{"compound": "Cd2OBrF", "space_group": "C2/m", "method": "r2SCAN", "fluorine 2p occupation number per atom": 5.8, "occupied F 2p band centre relative to the VBM [eV]": -3.62}
{"compound": "ZnIn5Zr2O12 (zinc indium zirconium oxide)", "space_group": "R3", "method": "r2SCAN", "calculated band gap [eV]": 0.00}
{"compound": "Bi2Te3 (bismuth telluride)", "space_group": "C2/m", "measured": "Bi2Te3 (tetradymite, R-3m): electron mass = 0.58 m_e (density-of-states)", "method": "r2SCAN+rVV10", "effective mass of electrons [m₀]": 0.15}
{"compound": "Ca3ZnMnO6 (calcium zinc manganese oxide)", "space_group": "R-3c", "method": "r2SCAN+U and HSE06", "high-frequency dielectric constant": 4.16, "phonon contribution to the static permittivity": 10.8, "real part of the refractive index": 2.04, "optical anisotropy Δn": 0.119, "below-bandgap Fresnel reflectance": 0.117, "high-frequency polarizability α_∞ [Å³ per formula unit]": 15.6}
{"compound": "Nd2US5 (neodymium uranium sulfide)", "space_group": "Pnma", "system": "(110) face, S-terminated, with 2 S beneath", "method": "r2SCAN", "remark": "4f moments left out", "local moment on the uranium atoms nearest the surface [μ_B]": 1.90}
{"compound": "Fddd Ag2SO4(111) on Amm2 BaTiO3(100), fit 2", "method": "r2SCAN+rVV10", "interfacial work of separation [J/m²]": 1.10, "d_min (film–substrate) [Å]": 2.11, "interface dipole [eV]": -0.00753}
{"compound": "Sr2NdSbO6", "space_group": "P21/c", "system": "(001) surface, ending in 2 O over NdSb, from the bulk band edges", "method": "r2SCAN", "remark": "4f levels left out", "surface ionisation energy [eV]": 5.65}
{"compound": "InAl2As3 (indium aluminum arsenide)", "space_group": "Cc", "method": "r2SCAN", "heat of formation [eV atom⁻¹]": -0.54}
{"compound": "Ti4Mo3 intermetallic", "space_group": "Cm", "system": "-1% (010) biaxial strain", "method": "PBEsol", "volume [A^3/atom]": 15.5}
{"compound": "YCd3 intermetallic", "space_group": "Cmcm", "method": "PBEsol", "modulus of elasticity in shear [GPa]": 26, "tensile modulus [GPa]": 68}
{"compound": "KNa9In2O8 (potassium sodium indium oxide)", "space_group": "Pnma", "method": "r2SCAN", "modulus of elasticity in shear [GPa]": 27, "tensile modulus [GPa]": 69}
{"compound": "Heusler Co2MnSi", "measured": "saturation moment per atom = 1.24 μB (L2_1)", "method": "v2-sregTM", "magnetic moment per atom [μB per atom]": 1.25}
{"compound": "AsBi5Ga5In", "space_group": "P3m1", "method": "r2SCAN", "heat of formation [eV atom⁻¹]": -0.08}
{"compound": "hexagonal F3RbZn", "space_group": "P63/mmc", "method": "r2SCAN", "average vibrational frequency of the rubidium atoms [cm-1]": 93, "average vibrational frequency of the zinc atoms [cm-1]": 193, "average vibrational frequency of the fluorine atoms [cm-1]": 251}
{"compound": "AlCV2 MAX phase", "space_group": "P63/mmc", "method": "vdW-DF3-opt1", "DOS near E_F (about ±0.2 eV) [states/eV per atom]": 0.567}
{"compound": "SrCaAu2As2 (strontium calcium gold arsenide)", "space_group": "P-3m1", "method": "r2SCAN+rVV10", "heat of formation [eV atom⁻¹]": -1.02}
{"compound": "Pb4SrTe5 (lead strontium telluride)", "space_group": "R-3m", "method": "PET-MAD-S 1.6 (machine-learned potential)", "elastic constant C44 [GPa]": 34.99, "VRH Poisson's ratio": 0.270, "polycrystalline longitudinal sound velocity [km/s]": 3.020, "polycrystalline transverse sound velocity [km/s]": 1.696, "Θ_D (elastic) [K]": 170.9}
{"compound": "La2CoAgN (lanthanum cobalt silver nitride)", "space_group": "P4/mmm", "method": "r2SCAN+SOC", "orbital magnetic moment of cobalt with spins along the a axis [μ_B]": 0.067, "orbital magnetic moment of nitrogen with spins along the a axis [μ_B]": 0.002}
{"compound": "HfIr5Ga2", "space_group": "I4/mmm", "method": "r2SCAN", "bulk modulus B [GPa]": 274}
{"compound": "CaO8S2Sr", "space_group": "R-3", "system": "+1.6% axial strain along [0001] at fixed cross-section", "method": "MVS", "hole effective mass m_h* harmonically averaged over directions [m₀]": 2.842}
{"compound": "Cu2S3SeSiZn", "space_group": "P1", "system": "temperature: 300", "method": "r2SCAN", "c-axis lattice thermal conductivity at room temperature from the Boltzmann transport equation with r2SCAN [W/(m K)]": 5.53}
{"compound": "Hf4CuP (hafnium copper phosphide)", "space_group": "P4/mcc", "system": "neutral P vacancy (VP), P-rich", "method": "r2SCAN", "E_f (unrelaxed) [eV]": 3.74, "Δμ_tot [μ_B]": 0.0}
{"compound": "Ba3P6Si4", "space_group": "P21/m", "system": "N at the P position (NP), 4f (0.29, 0.0, 0.18), growth limit minimizing the defect's ΔH_f", "method": "r2SCAN with HSE06 band edges", "charge-state 0 formation energy (E_F at the VB maximum) [eV]": 1.23}
{"compound": "Y3In2Al intermetallic", "space_group": "Cmmm", "method": "r2SCAN", "magnetic moment per atom [μB per atom]": 0.00}